Simulation summary

Compound & Space group & System & Theory & Remark & Result \\
\hline
AgAu14Ge & Amm2 & - & r²SCAN & - & electrons per atom (filled shells, Ag 4d) 9.8; band centre from the Fermi level (filled shells, Ag 4d) -4.75 eV; electrons per atom (filled shells, Au 5d) 9.8; band centre from the Fermi level (filled shells, Au 5d) -4.33 eV; electrons per atom (filled shells, Ge 4s) 1.8; band centre from the Fermi level (filled shells, Ge 4s) -8.18 eV \\
Sr3TiTa4O15 & Pc & - & r²SCAN & - & net moment 0.00 μB per atom \\
CdHF$_{13}$As$_2$ & P2$_1$/c, No. 14 & hydrogen interstitial, in the growth limit that most favours this defect & r2SCAN with HSE06 band edges & - & formation energy with Fermi level at valence band top (charge +1) -3.60 eV; formation energy with Fermi level at valence band top (charge 0) 1.47 eV; formation energy with Fermi level at valence band top (charge -1) 5.96 eV \\
Ga$_3$Pt$_2$MgCa$_2$ & Cm, No. 8 & - & r²SCAN & - & nearest neighbours (Pt–Ga) 2.58 Å; nearest neighbours (Mg–Pt) 2.66 Å; nearest neighbours (Ca–Pt) 2.86 Å \\
Pd$_2$SbTe & P$\bar{6}$m2, No. 187 & - & r²SCAN & - & electrons per atom (filled shells, Te 5s) 1.8; band centre from the Fermi level (filled shells, Te 5s) -11.93 eV; electrons per atom (filled shells, Te 5p) 4.2; band centre from the Fermi level (filled shells, Te 5p) -3.82 eV \\
(101)-oriented OsRb$_2$O$_2$F$_4$ surface & I4/mmm, No. 139 & - & r2SCAN+rVV10 & - & surface energy 0.19 J/m² \\
IrRuBa$_2$Ge$_2$ & P$\bar{4}$m2, No. 115 & - & r2SCAN+rVV10 & - & unscreened plasma energy of free electrons 2.67 eV; least unscreened plasma energy over polarisations 2.54 eV; lowest plasmon 11.51 eV; sunlight absorbed by an opaque piece 55 %; daylight through a 10 nm film 41 %; width of hyperbolic range 0.03 eV \\
HfTi2Au6 & C2/m & - & r²SCAN & - & field gradient Vzz (Ti) -1.44 ×10²¹ V/m²; field gradient's asymmetry (Ti) 0.76 \\
GaNiLa & C2/m, No. 12 & - & r²SCAN & - & field gradient Vzz (La) -4.48 ×10²¹ V/m²; field gradient's asymmetry (La) 0.61; quadrupole coupling size (La) 22.3 MHz; highest NQR line (La) 4.60 MHz; field gradient Vzz (Ni) 9.28 ×10²¹ V/m²; field gradient's asymmetry (Ni) 0.30 \\
ThGeSe & I4/mmm, No. 139 & CB electrons & r2SCAN+SOC & The undoped crystal's own electrons and holes change the coefficient by 10 μV/K or more up to 10²¹ per cm³ at 300 K, up to 10²¹ at 600 K and up to 10²¹ at 900 K, and the second set's often at heavier doping and lower temperature too. Those values, of which some even have their sign reversed, hang on the overlap, and on giving electrons and holes the same relaxation time. r2SCAN can close a real gap & Seebeck coefficient at 300 K (doping 1e+18 per cm³) 46 μV/K; Seebeck coefficient at 300 K (doping 1e+19 per cm³) 46 μV/K; Seebeck coefficient at 300 K (doping 1e+20 per cm³) 46 μV/K; Seebeck coefficient at 300 K (doping 1e+21 per cm³) -59 μV/K \\
YI$_2$ & R3m, No. 160 & - & r2SCAN+rVV10 shifted to the HSE06 gap & - & calculated onset above band gap 0.03 eV; onset of direct absorption at 10 per μm 1.31 eV; direct absorption at 589 nm 16 per μm; efficiency of an ideal solar cell 0.5 μm thick by direct absorption 28.6 % \\
Eu on In2AsP(110) & - & - & r2SCAN with HSE06 band edges & this method failed a lab check: a barrier's change between two contacts on one III–V crystal; this method failed a lab check: a barrier's change between two nitrides or other such compounds on Si or Ge & electron barrier 0.05 eV; hole barrier 0.70 eV \\
a-In–Ga–Zn–O (14.3 at.% In, 14.3 at.% Ga, 14.3 at.% Zn and 57.1 at.% O) & - & palladium-on-indium substitution (Pd_In), mean value for the sites sampled & HSE06 & this method failed its lab check; a learned potential made the glass & effective correlation energy U (charge 0) 0.78 eV; effective correlation energy U (charge -1) 1.84 eV; effective correlation energy U (charge -2) 0.43 eV \\
C$_2$H$_4$N$_5$NaO$_6$ & C2/c, No. 15 & - & HSE06 & - & calculated least direct gap 4.27 eV; calculated band gap with spin-orbit coupling 4.27 eV \\
Pr$_3$Si$_2$ & P4/mbm, No. 127 & - & r²SCAN & - & interband ε2 (0.5 eV) 44; interband ε2 (0.75 eV) 40; interband ε2 (1 eV) 36; interband ε2 (1.25 eV) 27; interband ε2 (1.5 eV) 19; interband ε2 (2 eV) 15 \\
PtTeSe/WSSe vdW heterojunction & - & - & r2SCAN+rVV10 with HSE06 band edges & this method failed a lab check: barrier for holes & hole barrier from the lower sheet into the upper 0.348 eV \\
ZnNi$_2$Nb & P4/mmm, No. 123 & - & r²SCAN & - & electrons per atom (filled shells, Nb 4d) 4.4; band centre from the Fermi level (filled shells, Nb 4d) -2.52 eV; electrons per atom (filled shells, Ni 3d) 8.9; band centre from the Fermi level (filled shells, Ni 3d) -2.05 eV; electrons per atom (filled shells, Zn 3d) 10; band centre from the Fermi level (filled shells, Zn 3d) -7.41 eV \\
CuMoTi & P4/nmm, No. 129 & - & EAM (force field) & - & volume 15.2 Å³ per atom \\
RuRhSr$_2$O$_6$ & R$\bar{3}$, No. 148 & - & r2SCAN shifted to the HSE06 gap & - & refractive index at long wavelengths 3.26; electronic permittivity 10.7; refractive index at 589 nm 4.58; birefringence at long wavelengths 0.061; birefringence at 589 nm 0.204; onset of direct absorption at 1 per μm 1.44 eV \\
(010)-oriented ZnCa$_3$ surface & Pnma, No. 62 & t$_{film}$ = 5.0 Å & HSE06 & doubtful: it includes the strain energy of another functional's geometry & surface energy 0.54 J/m² \\
(21$\bar{3}$1)-oriented MgAg$_6$F$_{12}$ surface & R$\bar{3}$, No. 148 & - & r²SCAN & - & surface energy 0.32 J/m² \\
Al$_2$Sr$_3$Si$_2$ & Immm, No. 71 & p-type carriers & HSE06+SOC & - & Seebeck coefficient at 600 K (doping 1e+18 per cm³) -4 μV/K; Seebeck coefficient at 600 K (doping 1e+19 per cm³) -4 μV/K; Seebeck coefficient at 600 K (doping 1e+21 per cm³) -8 μV/K \\
Li4ON2 & Imm2 & - & r²SCAN & - & net moment 0.00 μB per atom \\
Sn$_2$Zr$_6$Si & P$\bar{6}$2m, No. 189 & - & r²SCAN & - & states at the Fermi level 0.37 per eV per atom \\